ordered Si$_{0.5}$Ge$_{2.5}$N$_{4}$ in Cc, monoclinic was studied in DFT (r2SCAN), where its unit cell volume (56 atoms) equals 673.2 Å³.
Within r2SCAN+D3(BJ), Al$_{2}$SSe$_{2}$ in I4$_{1}$md, tetragonal is found to have a unit cell volume (Z = 4) of 532.7 Å³ and a volume per atom of 26.64 Å³.
Sc$_{3}$Ti$_{3}$W$_{2}$Zn$_{4}$ in I4/mmm, tetragonal was studied in DFT (PBEsol), where its unit cell volume equals 399.1 Å³, its number of formula units Z equals 2 and its volume per atom equals 16.63 Å³.
MoCrAsP$_{3}$ in Cm, monoclinic was studied in DFT (PBEsol), where its unit cell volume equals 167.4 Å³ and its number of atoms in the cell equals 12.
Within r2SCANh, ZnAl$_{26}$As$_{26}$Te in F$\bar{4}$3m, cubic is found to have a unit cell volume (216 atoms) of 4964 Å³.
Nb$_{2}$MnB$_{4}$ in Immm, orthorhombic was studied in DFT (r2SCAN), where its unit cell volume equals 141.1 Å³, its number of formula units Z equals 2 and its volume per atom equals 10.08 Å³.
Nb$_{2}$O$_{5}$ in I4/mmm, tetragonal was studied in DFT-LDA, where its unit cell volume (Z = 2) equals 258.4 Å³.
Within DFT (r2SCAN), VCu$_{8}$ in I4/mmm, tetragonal (remark: not the ground state) is found to have a unit cell volume (Z = 2) of 214.5 Å³.
γ-Sr$_{2}$GeSe$_{4}$ was studied in HSEsol, where its unit cell volume equals 793.2 Å³ and its number of formula units Z equals 4.
ordered W$_{0.5}$Mo$_{0.5}$ in Cmmm, orthorhombic was studied in DFT (PBE), where its unit cell volume (4 atoms) equals 63.77 Å³.
Within LAK, BaSrNBr in R3m, rhombohedral is found to have a unit cell volume (hexagonal axes) of 326.7 Å³ and a number of atoms in the cell of 12.
BiTi$_{11}$N$_{11}$ in I4/mmm, tetragonal was studied in DFT (r2SCAN), where its unit cell volume (92 atoms) equals 975.2 Å³.
AlB$_{5}$N$_{3}$P$_{3}$ in Amm2, orthorhombic was studied in PBE+D3(BJ), where its unit cell volume (Z = 2) equals 299.9 Å³.
BaAuZnGe$_{2}$ in I4mm, tetragonal was studied in hybrid DFT (HSE06), where its unit cell volume equals 226.8 Å³ and its number of atoms in the cell equals 10.
Within r2SCAN+rVV10, MoRu$_{2}$Al in Fm$\bar{3}$m, cubic is found to have a unit cell volume of 224.0 Å³ and a number of formula units Z of 4.
Within MACE-MPA-0 (machine-learned potential), BaSrZrSnO$_{6}$ in F$\bar{4}$3m, cubic is found to have a unit cell volume (Z = 4) of 585.4 Å³.
Within DFT (r2SCAN), AuAl5Si4 in Cmcm is found to have a unit cell volume of 746.0 Å³, a number of formula units Z of 4 and a volume per atom of 18.65 Å³.
Within hybrid DFT (HSE06), Cs2RbKI4 in Cmmm is found to have a unit cell volume of 876.0 Å³ and a number of formula units Z of 2.
Within rev-vdW-DF2, orthorhombic RuB$_{2}$ is found to have a unit cell volume (6 atoms) of 54.21 Å³.
Within DFT (r2SCAN), Na$_{2}$UTiO$_{6}$ in P2$_{1}$/c, monoclinic is found to have a unit cell volume of 244.0 Å³ and a number of atoms in the cell of 20.
BaSrRu$_{4}$Ge$_{2}$AsP in Amm2, orthorhombic was studied in SCAN+rVV10, where its unit cell volume equals 388.2 Å³, its number of formula units Z equals 2 and its volume per atom equals 19.41 Å³.
Within DFT (PBEsol), α-PbO2-type SnO2 in Pbcn (remark: doubtful) is found to have a unit cell volume (12 atoms) of 143.2 Å³.
Within DFT (r2SCAN), CsCr$_{3}$Se$_{4}$ in P6/mmm, hexagonal is found to have a unit cell volume of 242.2 Å³ and a number of formula units Z of 1.
Within DFT (r2SCAN), Ba$_{2}$MgH$_{6}$ in Fm$\bar{3}$m, cubic is found to have a unit cell volume of 529.3 Å³ and a number of atoms in the cell of 36.